RhPrGe<sub>3</sub> [I4mm, tetragonal] by r2SCAN => resistivity at 300 K 27.0 μΩ cm
SbNiF<sub>6</sub> [R-3, rhombohedral], under an applied pressure of 6 GPa by r2SCAN => net moment 0.14 μB per atom
Na5PuO4 [C2/m] by r2SCAN => energy above hull 20 meV/atom, cohesive energy 3.94 eV/atom, density 4.19 g/cm³, formation energy with spin-orbit coupling -1.958 eV/atom
ScBaAs [P4/nmm, tetragonal] by r2SCAN+rVV10 => interband ε2 (0.5 eV) 11, interband ε2 (0.75 eV) 14, interband ε2 (1 eV) 12, interband ε2 (1.25 eV) 6.1, interband ε2 (1.5 eV) 5.7, interband ε2 (2 eV) 4.7